First-principles data

Calculations on AgB16P16Si31 [C2] with r2SCAN yield a bulk modulus K of 123 GPa.
Calculations on bcc K (-1% biaxial strain parallel to (001)) with r2SCAN yield an electronic density of states near the Fermi level (within about 0.2 eV) of 0.707 states/eV per atom, an average Fermi velocity of 8.889 10⁵ m/s, a Drude plasma energy ħω_p averaged over directions of 4.248 eV, a basal-plane Drude plasma energy ħω_p of 4.250 eV, a ħω_p,c of 4.245 eV and a product of resistivity and electron mean free path, averaged over directions of 22.86 10⁻¹⁶ Ω m². Measurements on unstrained K (Im-3m) find a plasma energy of 3.84 eV (300 K, extrapolated from infrared, Drude fit from infrared). Measurements on unstrained K (bcc, Im-3m) find a plasma energy of 3.72 eV (optical).
Calculations on FMnO [Imma] with r2SCAN+U yield an average on-site harmonic force constant for manganese of 339 N/m, an average on-site harmonic force constant for oxygen of 242 N/m and an average on-site harmonic force constant for fluorine of 108 N/m.
With r2SCAN, we obtain for MgMnSn2O6 [R3] a magnetization M of 0.50 Bohr magnetons per atom.
Calculations on Ag2Ba2HfSe5 [C2/m] with HSE06 + SOC yield a carrier concentration n = p in the undoped material at 600 K of 8.7e+15 cm^-3 and a carrier concentration n = p in the undoped material at 900 K of 2.8e+17 cm^-3.
Calculations on HfIn2Ni4Zr [P-6m2] with r2SCAN yield a plasma frequency of 4.37 eV, a square root of the mean-square Fermi velocity of 4.38 ×10⁵ m/s, a ρ·λ of 11.7 ×10⁻¹⁶ Ω m², a minimum plasma frequency of 3.90 eV, a maximum Drude plasma frequency of 4.58 eV and a figure of merit ρλ along the optimal transport axis of 10.8 ×10⁻¹⁶ Ω m².
With r2SCAN with HSE06 band edges, we obtain for F on Se's site in SrCuSeF [P4/nmm] (in the growth that favours it most) a formation energy at the VBM for charge state +1 of 1.38 eV and a formation energy at the VBM for charge state -1 of 3.48 eV.
With HSE06 + SOC, we obtain for electrons in AuSbTe [C2/c] a thermoelectric power at 300 K and a carrier density of 1e+18 cm⁻³ of -485 μV/K, a thermoelectric power at 300 K and a carrier density of 1e+19 cm⁻³ of -290 μV/K, a thermoelectric power at 300 K and a carrier density of 1e+20 cm⁻³ of -116 μV/K and a thermoelectric power at 300 K and a carrier density of 1e+21 cm⁻³ of -29 μV/K.
With SCAN, we obtain for BaSrSc4O8 [F-43m] (remark: doubtful: it includes the strain energy of another functional's geometry) an E_form of -3.61 eV atom⁻¹.
Calculations on Br2ClI3Rb2Zr [Cm] (+2% axial strain in the [001] direction) with LDA yield a calculated min. direct gap of 1.739 eV.
With r2SCAN+rVV10, we obtain for CdOH [C2/m] a Vzz(Cd) of -16.7 ×10²¹ V/m², a η of the EFG at Cd of 0.55, a Vzz(O) of 11.2 ×10²¹ V/m², a η of the EFG at O of 0.03, an O quadrupolar coupling constant CQ (absolute value) of 6.92 MHz and a frequency of the uppermost O NQR line of 2.07 MHz.
With vdW-DF2, we obtain for CN2Ta3 [Amm2] a calculated electronic band gap of 0.00 eV.
With PBEsol, we obtain for AsBa2O6Ta [Fm-3m] a power reflection coefficient at 589 nm of 22.19 %, a refractive index at 589 nm of 2.781, an imaginary part of the refractive index at 589 nm of 0.006, a refractive index at 193 nm of 1.780 and an imaginary part of the refractive index at 193 nm of 1.416.
Calculations on the Pt(110)/Pd16S7(110) interface with r2SCAN+rVV10 yield a shortest film–substrate distance of 2.29 Å.
With r2SCAN, we obtain for the neutral Ge vacancy (V_Ge) in C2GeTi3 MAX phase (Ge-rich conditions) a formation enthalpy of 1.91 eV.
With r2SCAN, we obtain for MgAu2(SO4)4 [Fdd2] a C11 of 142 GPa, a C12 of 22.1 GPa, a C13 of 40.5 GPa, a C22 of 47.4 GPa, a C23 of 25.3 GPa and a C33 of 80.6 GPa.